Simulation summary

Q: What does DFT-r2SCAN give for ScRh2Al (#123)?
A: The mean imaginary part of the interband dielectric function from 800 to 2500 nm is 40.